| compound | space group | method | quadrupole coupling size (Ga) [MHz] | highest NQR line (Ga) [MHz] | field gradient Vzz (Si) [×10²¹ V/m²] | field gradient's asymmetry (Si) |
|---|---|---|---|---|---|---|
| LaNi2GaSi | P4/nmm | r2SCAN meta-GGA | 14.4 | 7.21 | -0.08 | 0.00 |